| formula | method | remark | Allen–Feldman κ at 100 K [W/m·K] | Allen–Feldman κ at 150 K [W/m·K] | Allen–Feldman κ at 200 K [W/m·K] | Allen–Feldman κ at 250 K [W/m·K] | Allen–Feldman κ at 400 K [W/m·K] | Allen–Feldman κ at 500 K [W/m·K] |
|---|---|---|---|---|---|---|---|---|
| a-Ta–Si–O (24 at.% Ta, 5.3 at.% Si and 70.7 at.% O) | r²SCAN+rVV10 | a learned potential made the glass; this method failed its lab check; its conductivities tend to be low | 0.342 | 0.452 | 0.528 | 0.586 | 0.689 | 0.725 |